| Compound | Symmetry | Method | Vibrational entropy at 50 K [J/(mol K)] | Vibrational entropy at 100 K [J/(mol K)] | Vibrational entropy at 200 K [J/(mol K)] | Vibrational entropy at 298 K [J/(mol K)] | Vibrational entropy at 600 K [J/(mol K)] | Vibrational entropy at 1000 K [J/(mol K)] | expt. |
|---|---|---|---|---|---|---|---|---|---|
| CaO3 | Aea2 | r2SCAN | 4.8 | 20.4 | 54.4 | 82.0 | 141.6 | 189.6 | - |
| KO3 | I4/mcm | r2SCAN | 16.0 | 46.8 | 91.6 | 122.0 | 182.0 | 230.4 | - |
| In2VTe4 | P-3m1 | r2SCAN+rVV10 | 55.3 | 130.2 | 234.5 | 301.0 | 420.7 | 509.6 | - |
| olivine LiCoAsO4 | - | r2SCAN+U | 6.3 | 29.4 | 84.0 | 130.9 | 233.8 | 317.8 | - |
| Ba2Fe3O8 | P-1 | r2SCAN+U | 25 | 81 | 191 | 283 | 482 | 641 | - |
| SrNi(SO4)2 | R-3 | r2SCAN+U | 16 | 59 | 145 | 216 | 376 | 514 | - |
| Mg6GaO8 | Fm-3m | r2SCAN | 3 | 28 | 126 | 226 | 452 | 634 | - |
| chalcopyrite MgSiAs2 | - | r2SCAN | 11.2 | 35.2 | 79.6 | 112.8 | 178.4 | 228.4 | - |
| DyBi2O4Br | P4/mmm | r2SCAN | 28.8 | 80.8 | 164.8 | 228.8 | 356.8 | 456.0 | - |
| TlHg5Cl11 | C2/m | r2SCAN+rVV10 | 197 | 386 | 632 | 789 | 1078 | 1294 | - |
| Co3B7O13I | R3c | r2SCAN+U | 17 | 65 | 178 | 288 | 576 | 845 | - |
| ludwigite Ni5SnO4(BO3)2 | - | r2SCAN+U | 9 | 54 | 175 | 284 | 535 | 747 | - |
| KPrSiS4 | P21 | r2SCAN+rVV10 | 25.9 | 74.9 | 156.1 | 214.9 | 328.3 | 415.8 | - |
| Ru2ZrGe | Fm-3m | r2SCAN | 6.4 | 32.4 | 83.6 | 119.6 | 186.8 | 237.2 | - |
| CaNiP4O12 | C2/c | r2SCAN+U | 20 | 72 | 187 | 286 | 522 | 727 | - |
| Hf5Ge4 | Pnma | r2SCAN | 33.3 | 111.6 | 236.7 | 319.5 | 471.6 | 585.9 | - |
| AgPd2(PO4)2 | Fddd | r2SCAN | 20 | 68 | 161 | 242 | 421 | 575 | - |
| CrI3 | C2/m | r2SCAN+U+rVV10 | 34.0 | 78.0 | 137.6 | 175.2 | 243.6 | 294.4 | CrI3 (phase not stated): standard entropy = 199.58 J/(mol K) (298 K) |
| Sr6ScGa(BO3)6 | R-3 | r2SCAN | 32 | 141 | 374 | 570 | 1002 | 1373 | - |
| BaHo2CuO5 | Pnma | r2SCAN | 17.1 | 61.2 | 147.6 | 216.9 | 359.1 | 470.7 | - |
| Rb2MnCrS4 | Fddd | r2SCAN+rVV10 | 48.0 | 116.8 | 217.6 | 287.2 | 420.0 | 520.8 | - |
| BaAu2SnSeS3 | P1 | r2SCAN+rVV10 | 70.4 | 147.2 | 255.2 | 327.2 | 462.4 | 563.2 | - |
| BaPtSbO6 | P312 | r2SCAN | 21.6 | 62.1 | 136.8 | 198.9 | 333.9 | 443.7 | - |
| Ba2Ta6O15(SeO3)2 | C2/m | r2SCAN | 62 | 198 | 465 | 682 | 1144 | 1519 | - |
| InRuO4 | P2/c | r2SCAN | 5.4 | 24.6 | 69.0 | 109.2 | 198.6 | 271.2 | - |
| orthorhombic LuFeO3 | Pnma | r2SCAN+U | 7.5 | 26.0 | 67.0 | 102.5 | 179.0 | 240.0 | - |
| SrZnOSe | P63mc | r2SCAN | 14.8 | 45.2 | 94.4 | 128.8 | 194.8 | 244.8 | - |
| double perovskite Sr2MnMoO6 | P21/c | r2SCAN+U | 18 | 65 | 159 | 234 | 389 | 511 | - |
| In2AlAs3 | I-4m2 | r2SCAN+rVV10 | 28.8 | 75.6 | 153.0 | 206.4 | 306.6 | 382.2 | - |
| ordered Hf0.25Ti0.75N | Pm-3m | r2SCAN | 1.2 | 7.0 | 22.0 | 35.6 | 65.4 | 89.8 | - |
| CsCdAsO4 | P21/m | r2SCAN | 32.9 | 78.4 | 148.4 | 199.5 | 305.9 | 391.3 | - |
| BaVSi2O7 | Cmcm | r2SCAN+U | 12 | 48 | 125 | 191 | 342 | 471 | - |